With r²SCAN, we obtain for SrMn2Ge2 [I4/mmm] a bulk modulus B of 63 GPa.
With r²SCAN, we obtain for In2Al2NP3 [P3m1] a cell volume per atom of 20.5 A^3/atom.
With r²SCAN, we obtain for ScIr3B2 [P6/mmm] (remark: the magnetic order is undecided) a maximum magnetic moment on an individual atom of 0.25 μ_B, a saturation magnetic polarisation Js of 0.00 T, an absolute spin polarisation at the Fermi level of 0.00 % and a min(E_non-FM) − EFM of -1 meV per magnetic atom.
Calculations on a (100)-oriented W2As3 surface [C2/m] (As termination above As, As and W) with r²SCAN yield a work function Φ of 5.22 eV.